Simulation summary

| Formula | Space group | Case | Functional | Result |
|---|---|---|---|---|
| LaYFe2Si2 | P4mm | - | DFT (r2SCAN) | formation energy relative to the convex hull 81 meV atom⁻¹; cohesive energy (E$_{coh}$) 4.95 eV atom⁻¹; density of states at the Fermi level 0.68 per eV per atom; γ$_{band}$ 9.66 mJ/(mol K²); density 5.60 g/cm³ |
| CaGeO$_3$ | C2/c | - | DFT (r2SCAN) | C$_v$(50 K) 13.5 J/(mol K); C$_v$(100 K) 39.5 J/(mol K); C$_v$(200 K) 75.0 J/(mol K); C$_v$(298 K) 93.5 J/(mol K); C$_v$(600 K) 114.5 J/(mol K); C$_v$(1000 K) 120.5 J/(mol K) |
| Ti$_4$WBi$_2$ | I4/mcm | - | DFT (r2SCAN) | formation energy relative to the convex hull 73 meV atom⁻¹; cohesive energy (E$_{coh}$) 4.61 eV atom⁻¹; density of states at the Fermi level 0.38 per eV per atom; γ$_{band}$ 6.30 mJ/(mol K²); density 8.93 g/cm³; SOC-corrected formation energy -0.121 eV atom⁻¹ |
| PdGeSeS$_2$ | C2/m | - | r²SCAN+rVV10 | C$_v$(50 K) 31.5 J/(mol K); C$_v$(100 K) 66.0 J/(mol K); C$_v$(200 K) 100.5 J/(mol K); C$_v$(298 K) 112.5 J/(mol K); C$_v$(600 K) 121.5 J/(mol K); C$_v$(1000 K) 123.5 J/(mol K) |
| Th$_6$Mg$_{23}$ | Fm$\bar{3}$m | - | DFT (r2SCAN) | C$_v$(50 K) 212 J/(mol K); C$_v$(100 K) 452 J/(mol K); C$_v$(200 K) 629 J/(mol K); C$_v$(298 K) 679 J/(mol K); C$_v$(600 K) 710 J/(mol K); C$_v$(1000 K) 719 J/(mol K) |
| NbSn2S6 | R-3 | - | PBEsol+DMFT | coefficient of the T-linear term in the electronic heat capacity 6.795 mJ/(mol K²) |
| Ta$_3$Tc | P4/mmm | element: Tc | r²SCAN, harmonic, at constant volume | C$_V$(298 K) from r2SCAN harmonic phonons 94.8 J/(mol K) |
| AlVO4 | Cmcm | - | DFT (LDA) | lowest Γ-point phonon frequency excluding acoustic modes (imaginary reported as negative) 183.5 cm-1; ε$_∞$ (isotropic average) 4.176; directionally averaged linear coefficient of thermal expansion (CTE) at 300 K 5.109 10⁻⁶/K; overall Grueneisen parameter (T = 300 K) 0.659; molar heat capacity at constant pressure and 300 K 101.52 J/(mol K); entropy S at T = 298.15 K 83.16 J/(mol K) |
| YCuZrS$_4$ | Imma | - | DFT (r2SCAN) | C$_v$(50 K) 40.6 J/(mol K); C$_v$(100 K) 95.2 J/(mol K); C$_v$(200 K) 144.9 J/(mol K); C$_v$(298 K) 159.6 J/(mol K); C$_v$(600 K) 170.8 J/(mol K); C$_v$(1000 K) 172.9 J/(mol K) |
| ordered In$_{0.2}$Ga$_{0.2}$Al$_{0.6}$As | Imm2 | - | DFT-PBEsol | lowest Γ-point phonon frequency excluding acoustic modes (imaginary reported as negative) 51.35 cm-1; directionally averaged linear coefficient of thermal expansion (CTE) at 300 K 3.802 10⁻⁶/K; overall Grueneisen parameter (T = 300 K) 0.492; molar heat capacity at constant pressure and 300 K 45.42 J/(mol K); entropy S at T = 298.15 K 63.68 J/(mol K) |
| BaPd3Si2 | C2/m | - | DFT (r2SCAN) | formation energy relative to the convex hull 60 meV atom⁻¹; cohesive energy (E$_{coh}$) 4.64 eV atom⁻¹; density of states at the Fermi level 0.43 per eV per atom; γ$_{band}$ 6.06 mJ/(mol K²); density 7.44 g/cm³ |
| CaCd2As2 | P-3m1 | - | DFT-PBEsol | entropy S at T = 298.15 K 200.20 J/(mol K) |